Computed values

r2SCAN predicts that SrLaMgZn in No. 216 has a L* value of 86, an a* coordinate in CIELAB color space of -11, a b* (CIELAB color) of 16 and a CIELAB chroma C* of 19.

r2SCAN predicts that the LuCuAs2 (102) surface in No. 129 (outermost layer CuAs, subsurface Lu) has an E_surf of 0.91 J m⁻².

r2SCAN gives Ca2MnPt2 in No. 71 a Mn 3d orbital occupancy per atom of 5.5, an occupied Mn 3d band center relative to the Fermi level of -3.55 eV, a Pt 5d orbital occupancy per atom of 9.3 and an occupied Pt 5d band center relative to the Fermi level of -3.36 eV.

r2SCAN+rVV10 gives C3H16N2O8P2 in No. 15 a density of states effective mass for electrons of 0.79 mₑ, an electron effective density of states (Nc) at 300 K of 1.8e+19 cm⁻³, a gap to the next-higher conduction band of 0.54 eV, a hole eff. mass of 35 mₑ, a hole density-of-states effective mass of 21 mₑ and an effective valence band density of states (300 K) of 2.5e+21 cm⁻³.